Calculated properties

When BiAlTe (R-3m) is calculated with HSE06 with spin-orbit coupling, the SOC-included electronic gap at the HSE06 level is 0.00 eV and the topological gap (HSE06) is 0.00 eV.